DFT results

We ran DFT-LDA on 2H-silver and found that its unit cell volume is 32.12 Å³ and its number of atoms in the cell is 2. When SrGaSn (P63mc) is calculated with HSE06 hybrid DFT, the unit cell volume is 173.7 Å³ and the number of formula units Z is 2. When BeSrF4 (Pmmn) is calculated with rev-vdW-DF2, the conventional cell volume is 167.0 Å³, the number of atoms in the cell is 12 and the volume per atom is 13.92 Å³. When ZnPb (Pm-3m) is calculated with PET-OMAD-S (machine-learned potential), the volume of the unit cell is 45.67 Å³ and the number of formula units Z is 1. When CsRbAg2F6 (I422) is calculated with r2SCAN meta-GGA, the unit-cell volume is 339.9 Å³, the number of formula units Z is 2 and the volume per atom is 17.00 Å³. We ran r2SCAN meta-GGA on KOsO4 (I-4) and found that its unit-cell volume is 404.9 Å³ and its number of atoms in the cell is 24. When Zn7S6Se (Imm2) is calculated with r2SCAN meta-GGA, the unit-cell volume is 559.3 Å³ and the number of atoms in the cell is 28. We ran BLYP on ZrTaMoSi6 (P2) and found that its conventional cell volume (9 atoms) is 141.5 Å³. We ran optB88-vdW on GaAlP2 (P-4m2) and found that its unit cell volume (4 atoms) is 85.13 Å³. When MgAs2O6 (P-31m) is calculated with HSE06 hybrid DFT, the unit cell volume (Z = 1) is 89.37 Å³. We ran DFT (PBE) on Pt2Be (I4/mmm) and found that its volume of the conventional unit cell is 77.52 Å³ and its number of formula units Z is 2. When Ga3NSb2 (Cm) is calculated with HSE06 hybrid DFT, the cell volume V (12 atoms) is 260.7 Å³. We ran DFT (PBEsol) on Rb2BiPb3 (R-3m) and found that its cell volume V (hexagonal axes, Z = 3) is 639.8 Å³ and its volume per atom is 35.55 Å³. When Cd3HgZn2Se6 (P3m1) is calculated with PET-MAD-S 1.6+D3(BJ) (machine-learned potential), the volume of the unit cell (12 atoms) is 317.3 Å³. We ran DFT-LDA on InGaAlAs3 (P3m1) and found that its unit cell volume (6 atoms) is 144.0 Å³. When Sr2FeVO6 (P4/mmm) is calculated with SevenNet-0 (machine-learned potential), the cell volume V is 120.9 Å³ and the number of formula units Z is 1. When Mo2Zn (P-3m1) is calculated with r2SCAN+D3(BJ), the unit cell volume is 44.64 Å³ and the number of formula units Z is 1. When NiMnTc2O6 (R-3) is calculated with r2SCAN+rVV10, the conventional cell volume (hexagonal axes, Z = 6) is 637.2 Å³ and the volume per atom is 10.62 Å³. We ran r2SCAN meta-GGA on TlTaSi3O9 (P-6c2) and found that its volume of the conventional unit cell (28 atoms) is 399.0 Å³. We ran r2SCAN meta-GGA on W3O8 (Cmmm) and found that its volume of the unit cell (22 atoms) is 251.5 Å³. We ran DFT (PBEsol) on ordered Ga0.5Al0.5N (P3m1) and found that its volume of the conventional unit cell (4 atoms) is 43.70 Å³ and its volume per atom is 10.93 Å³. When V2Fe3Pt3 (P4/mmm) is calculated with r2SCAN meta-GGA, the unit cell volume is 107.8 Å³ and the number of formula units Z is 1. We ran r2SCAN+D3(BJ) on Ti4Nb4Se3S (I4mm) and found that its cell volume V (24 atoms) is 428.5 Å³. When Hf2GaC (R-3m) is calculated with HSE06 hybrid DFT, the unit cell volume (hexagonal axes) is 195.0 Å³ and the number of atoms in the cell is 12.